| formula | space group | theory | energy below which phonons contribute half of the electrical resistivity at 77 K [meV] |
|---|---|---|---|
| PdRh₂Sn₃Y₃ | P6̄2m | PBEsol + spin-orbit coupling | 11 |
| SiYZn₃ | I4mm | DFT-r2SCAN | 13 |
| alpha-MgPd₃ | I4/mmm | DFT-r2SCAN | 12 |
| Ir2HfAl | I4/mmm | DFT-r2SCAN | 8.1 |
| LaNiSi | I4₁md | DFT-r2SCAN | 12 |
| C₄NZr₅ | R3̄m | DFT-r2SCAN | 22 |
| Y2Ir2Cu | Immm | DFT-r2SCAN | 9.8 |